First-principles data

| crystal | space group | method | remark | result |
|---|---|---|---|---|
| Sc3MgCo2 | R-3m | r²SCAN | - | net moment 0.00 μB per formula unit |
| Lu<sub>3</sub>AlO<sub>6</sub> | R-3 | r²SCAN | - | total spin moment 0.00 μB per formula unit |
| CuAlCr<sub>2</sub>Te<sub>6</sub> | R3 | HSE | another spin order may be lower | magnetic moment per formula unit 5.23 μB |
| rhombohedral ScAlSe3 | R3m | HSE | - | net moment 0.00 μB per formula unit |
| CaReF<sub>6</sub> | R-3m | AM05 | another spin order may be lower | total spin moment 3.00 μB/formula unit |
| BeGaAsTe | Pca2<sub>1</sub> | r²SCAN | - | net moment 0.00 μB/formula unit |
| CeRuAsO | P4/nmm | MS1 | - | total spin moment 0.74 μB/formula unit |
| Bi<sub>2</sub>Sc<sub>2</sub>Hf<sub>3</sub>S<sub>12</sub> | C2/m | r2SCAN+rVV10 | - | total spin moment 0.00 μB/formula unit |
| TaH | P6<sub>3</sub>mc | r²SCAN | - | magnetic moment 0.00 μB/formula unit |
| MgZrO<sub>3</sub> | R-3 | HSE | - | total spin moment 0.00 μB per formula unit |
| Fe<sub>7</sub>O<sub>2</sub>F<sub>14</sub> | P-1 | r2SCAN+U | - | magnetic moment 12.00 μB/formula unit |
| Na<sub>2</sub>BaBi<sub>3</sub>TcO<sub>13</sub> | R3 | vdW-DF-cx | - | magnetic moment per formula unit 0.00 μB |